| Crystal | Symmetry | Functional | Remark | Total spin moment [μB per formula unit] |
|---|---|---|---|---|
| NiUSr$_2$O$_6$ | No. 225 | LDA+U | another spin order may be lower | 2.0 |
| IrPt$_2$O$_6$ | No. 136 | r²SCAN | - | 0.00 |
| PbFe$_2$O$_4$ | No. 227 | GGA-PBEsol | not the ground state | 8.77 |
| HfSc$_4$N$_4$ | No. 87 | GGA-PBEsol | - | 0.00 |
| AlAuRuMn | No. 216 | LDA | another spin order may be lower | 4.06 |
| EuV(PO4)2 | C2/m | r²SCAN+U | - | 8.00 |
| Ni$_4$ReY | No. 216 | LDA | another spin order may be lower | 2.76 |
| AgCo$_6$Ni | No. 123 | GGA-PBEsol | another spin order may be lower | 10.61 |
| InBe$_8$Zn$_3$Te$_{12}$ | No. 1 | r²SCANh | - | 0.00 |
| MnNiGaGe2 | P4/nmm | r²SCAN | - | 0.00 |
| B2 PtMn | - | optB86b-vdW | not the ground state | 4.44 |
| SrB$_2$O$_4$ | No. 60 | r²SCAN | - | 0.00 |
| Zn$_3$Y$_2$ | No. 43 | r²SCAN | - | 0.63 |
| TlCsSb$_2$O$_4$ | No. 5 | r²SCAN+rVV10 | - | 0.00 |
| VZrO$_4$ | No. 65 | r²SCAN+U | - | 0.00 |
| zavaritskite (BiOF) | No. 129 | r²SCAN | - | 0.00 |